monoclinic gold gallium sulfide (AuGaS2) (space group Cc), antisite gallium on the sulfur sublattice (Ga_S), site 4a: 0.17 0.38 0.18 by DD-RSH-CAM (remark: further charges may be stable) -> double acceptor level (2-/-) above E_v 2.28 eV, double acceptor level (2-/-) below E_c 0.32 eV, triple acceptor level (3-/2-) above E_v 2.31 eV, triple acceptor level (3-/2-) below E_c 0.29 eV
rhombohedral intermetallic Ce2Ni5Zn2 (space group R-3m) by DFT-r2SCAN -> ε_1 at 633 nm -6.7, imaginary part of the dielectric constant at a wavelength of 633 nm 26